{"formula": "Ag2PtV3O8", "sg": "Cmc21, orthorhombic", "xc": "PBE+U", "volume of the conventional unit cell [Å³]": 671.4, "number of formula units Z": 4, "volume per atom [Å³]": 11.99}